DFT results

DFT (PBEsol) predicts that Nb2PtCu (I4/mmm) has a ⟨ρλ⟩ (orientational average) of 7.627 10⁻¹⁶ Ω m², a ρ0λ within the basal plane of 6.403 10⁻¹⁶ Ω m², a bulk resistivity × MFP, c direction of 12.35 10⁻¹⁶ Ω m² and a Voigt-Reuss-Hill Poisson ratio ν_VRH of 0.340.
DFT (PBEsol) gives NbRuCu (I4mm) a ⟨ρλ⟩ (orientational average) of 18.57 10⁻¹⁶ Ω m², a ρ0λ within the basal plane of 18.80 10⁻¹⁶ Ω m², a bulk resistivity × MFP, c direction of 18.11 10⁻¹⁶ Ω m² and a Voigt-Reuss-Hill Poisson ratio ν_VRH of 0.374.
DFT (PBEsol) predicts that Au2PdIn (I4/mmm) has a ⟨ρλ⟩ (orientational average) of 9.153 10⁻¹⁶ Ω m², a ρ0λ within the basal plane of 8.969 10⁻¹⁶ Ω m², a bulk resistivity × MFP, c direction of 9.547 10⁻¹⁶ Ω m² and a Voigt-Reuss-Hill Poisson ratio ν_VRH of 0.417.
DFT (PBEsol) predicts that Mo2AuC (R-3m) has a ⟨ρλ⟩ (orientational average) of 9.489 10⁻¹⁶ Ω m², a ρ0λ within the basal plane of 10.40 10⁻¹⁶ Ω m², a bulk resistivity × MFP, c direction of 8.078 10⁻¹⁶ Ω m², a Voigt-Reuss-Hill Poisson ratio ν_VRH of 0.318, a longitudinal sound speed in the polycrystalline material of 5.488 km s⁻¹ and a transverse acoustic velocity vT in polycrystalline form of 2.835 km s⁻¹.